Computed values

formula & symmetry & theory & remark & result \\
\hline
tetragonal As4BNSb4 & No. 82 & r2SCAN & - & unit cell volume 451.4 Å³; number of atoms in the cell 20; volume per atom 22.57 Å³ \\
tetragonal CaO4W & - & r2SCAN+U & - & cell volume V 311.8 Å³; number of atoms in the cell 24; volume per atom 12.99 Å³ \\
trigonal Ag4CuIn5 & No. 156 & PBEsol & - & unit cell volume 196.2 Å³; number of formula units Z 1 \\
hexagonal C2Nb2PSc & No. 194 & r2SCAN & - & unit cell volume (12 atoms) 158.5 Å³ \\
orthorhombic NaCN2H & No. 57 & r2SCAN & - & volume of the conventional unit cell (Z = 4) 231.2 Å³; volume per atom 11.56 Å³ \\
orthorhombic Co4Ni3Ru & No. 25 & r2SCAN & doubtful & unit-cell volume 89.17 Å³; number of formula units Z 1 \\
triclinic AlAs4Ga4N & No. 1 & LDA & - & unit cell volume (Z = 1) 193.3 Å³; volume per atom 19.33 Å³ \\
L12 Ag3Mg & Pm-3m & RPBE & - & conventional cell volume 74.56 Å³; number of atoms in the cell 4 \\
tetragonal CsF2Tl & No. 123 & PBE & - & conventional cell volume (Z = 1) 103.2 Å³ \\
tetragonal BaMnPd2 & No. 123 & PBEsol & - & volume of the conventional unit cell (4 atoms) 80.49 Å³; volume per atom 20.12 Å³ \\
orthorhombic Be2CdTe3 & No. 21 & PET-OMat-S (machine-learned potential) & - & cell volume V (Z = 2) 292.0 Å³; volume per atom 24.33 Å³ \\
beta-P2Zn & No. 14 & SevenNet-0+D3(BJ) (machine-learned potential) & - & unit cell volume 457.3 Å³; number of formula units Z 8 \\